Computed values

formula & symmetry & theory & result \\
\hline
Sn₂Fe₃Mn₃ & P6̄m2 & GGA-PBEsol & calculated density 8.970 g/cm³; ⟨d_NN⟩ 2.494 Å; unit cell dimension a 5.392 Å; unit-cell edge length c 4.190 Å; average distance between Sn and its 12 nearest neighbours 2.703 Å \\
MgLi₃Si₂ & R3m & r²SCAN & calculated density 1.63 g/cm³; decomposition energy (negative if stable) 51 meV per atom; E_coh 2.84 eV atom⁻¹; total density of states (TDOS) at E_F 0.20 per eV per atom \\
Hf2Ti2Nb2Mo3 & I4/mmm & GGA-PBE & calculated density 9.56 g/cm³; decomposition energy (negative if stable) 40 meV per atom; E_coh 6.30 eV atom⁻¹; total density of states (TDOS) at E_F 1.19 per eV per atom \\
NiHg3In & R-3m & r²SCAN & calculated density 11.55 g/cm³; E_coh 1.72 eV atom⁻¹; total density of states (TDOS) at E_F 0.59 per eV per atom \\